Simulation summary

Within r2SCAN, AuZn$_{5}$ (P-62m, no. 189) (-1.5% biaxial strain in the (0001) plane, other dimensions held) is found to have a mean distance to the nearest neighbour of 2.692 Å, a shortest distance from Zn to its first shell of neighbours of 2.686 Å and a longest distance from Zn to its first shell of neighbours of 2.795 Å. Within r2SCAN, BaFeRhAs$_{2}$(100) (I-4m2, no. 119) (4.0 Å film) is found to have a mean distance to the nearest neighbour of 2.555 Å, a distance between the film's outermost nuclei of 3.680 Å and a shortest distance between two atoms of 2.343 Å. Within r2SCAN, In2AlPSb2 (I-4m2) (on the lattice of In2GaPSb2) is found to have a mean distance to the nearest neighbour of 2.634 Å and a mean distance from the Al site to its 4 nearest neighbours of 2.665 Å. Ca$_{2}$Cu$_{3}$PdGe$_{2}$P$_{2}$ (C2, no. 5) (+2.4% biaxial strain in the (001) plane, other dimensions held) was studied in r2SCAN, where its mean distance to the nearest neighbour equals 2.566 Å, its shortest distance from Cu to its first shell of neighbours equals 2.412 Å and its longest distance from Cu to its first shell of neighbours equals 2.500 Å. Within r2SCAN, Ga$_{4}$TiO$_{8}$ (C2/m, no. 12) (+4.5% shear strain between [001] and [010]) is found to have a mean distance to the nearest neighbour of 1.873 Å, a shortest distance from O to its first shell of neighbours of 1.827 Å and a longest distance from O to its first shell of neighbours of 2.122 Å. Within PBEsol, PtNi$_{3}$(010) (C2/m, no. 12) (5.2 Å film) is found to have a mean distance to the nearest neighbour of 2.416 Å, a distance between the film's outermost nuclei of 3.825 Å and a shortest distance between two atoms of 2.391 Å. Within r2SCAN, Cd2InTaO6 (R3) (on the lattice of Mn2InTaO6) is found to have a mean distance to the nearest neighbour of 2.013 Å and a mean distance from the Cd site to its first shell of neighbours of 2.248 Å. BiSCl (P3m1, no. 156) (on the lattice of BiSBr) was studied in HSE06+D3, where its mean distance to the nearest neighbour equals 2.786 Å and its mean distance from the Cl site to its 3 nearest neighbours equals 2.918 Å. Within r2SCAN, In$_{2}$Ga$_{2}$PSb$_{3}$ (P3m1, no. 156) (+1.6% uniaxial strain along [0001], other dimensions held) is found to have a mean distance to the nearest neighbour of 2.669 Å, a shortest distance from In to its first shell of neighbours of 2.586 Å and a longest distance from In to its first shell of neighbours of 2.835 Å. K$_{2}$YO$_{6}$Br (Fm-3m, no. 225) (on the lattice of K2YO6I) was studied in r2SCAN, where its mean distance to the nearest neighbour equals 2.086 Å and its mean distance from the Br site to its 6 nearest neighbours equals 1.819 Å. Within r2SCAN, Zr$_{5}$Mo (C2/m, no. 12) (+2.4% biaxial strain in the (001) plane, other dimensions held) is found to have a mean distance to the nearest neighbour of 2.918 Å, a shortest distance from Zr to its first shell of neighbours of 2.836 Å and a longest distance from Zr to its first shell of neighbours of 3.692 Å. Within r2SCAN, GaAs (P6$_{3}$/mmc, no. 194) (on the lattice of AlAs) is found to have a mean distance to the nearest neighbour of 2.625 Å and a mean distance from the Ga site to its 6 nearest neighbours of 2.625 Å. BeHg$_{3}$S$_{4}$(100) (I-42m, no. 121) (8.4 Å film) was studied in HSE06, where its mean distance to the nearest neighbour equals 2.229 Å, its distance between the film's outermost nuclei equals 8.772 Å and its shortest distance between two atoms equals 2.037 Å. ZrCo5NiGe6 (Cmm2) (+2% biaxial strain in the (010) plane, other dimensions held) was studied in r2SCAN, where its mean distance to the nearest neighbour equals 2.479 Å, its shortest distance from Ge to its first shell of neighbours equals 2.445 Å and its longest distance from Ge to its first shell of neighbours equals 2.695 Å. Within r2SCAN, YO3 (Cmcm) (on the lattice of LaO3) is found to have a mean distance to the nearest neighbour of 1.806 Å and a mean distance from the Y site to its 4 nearest neighbours of 2.346 Å. Within r2SCAN, the (10-10) surface of Y3RhGa3Si2 (P-62m) (5.9 Å film) is found to have a mean distance to the nearest neighbour of 2.667 Å, a distance between the film's outermost nuclei of 4.793 Å and a shortest distance between two atoms of 2.560 Å. CuGePS (R3m, no. 160) (on the lattice of CuGePSe) was studied in r2SCAN, where its mean distance to the nearest neighbour equals 2.263 Å and its mean distance from the S site to its 4 nearest neighbours equals 2.334 Å. Within PBEsol, NbNi$_{7}$ (Fm-3m, no. 225) is found to have a mean distance to the nearest neighbour of 2.510 Å, a lattice constant a of 7.100 Å and a mean distance from the Ni site to its 12 nearest neighbours of 2.510 Å. Within r2SCAN, LaRuCo$_{2}$(11-20) (R3m, no. 160) (8.3 Å film) is found to have a mean distance to the nearest neighbour of 2.462 Å, a distance between the film's outermost nuclei of 6.605 Å and a shortest distance between two atoms of 2.364 Å. ZrS$_{2}$ (P6$_{3}$mc, no. 186) (+1% biaxial strain in the (0001) plane, other dimensions held) was studied in HSE06+D3, where its mean distance to the nearest neighbour equals 2.564 Å, its shortest distance from Zr to its first shell of neighbours equals 2.564 Å and its longest distance from Zr to its first shell of neighbours equals 2.565 Å. Zr$_{3}$Ir$_{2}$RhIn$_{3}$ (P-62m, no. 189) (on the lattice of Zr3Ir2RhAl3) was studied in r2SCAN, where its mean distance to the nearest neighbour equals 2.670 Å and its mean distance from the In site to its 4 nearest neighbours equals 2.625 Å. Within r2SCAN, HfTi$_{3}$Si$_{2}$Ge$_{2}$ (Pm, no. 6) (+1.5% uniaxial strain along [001], other dimensions held) is found to have a mean distance to the nearest neighbour of 2.553 Å, a shortest distance from Si to its first shell of neighbours of 2.409 Å and a longest distance from Si to its first shell of neighbours of 2.804 Å. A sheet of Hf3S4SeTe (Cm) (1 layer) was studied in HSE06+D3, where its mean distance to the nearest neighbour equals 2.575 Å, its height between the outermost atoms equals 3.341 Å, its lattice constant a equals 3.698 Å and its lattice constant b equals 19.17 Å. BeHg$_{3}$Te$_{4}$(100) (I-42m, no. 121) (15.7 Å film) was studied in HSE06 (remark: doubtful: the cells may differ in a second way, such as a distortion that only some of them made, so their differences needn't come from the stated change), where its mean distance to the nearest neighbour equals 2.669 Å, its distance between the film's outermost nuclei equals 16.80 Å and its shortest distance between two atoms equals 2.435 Å.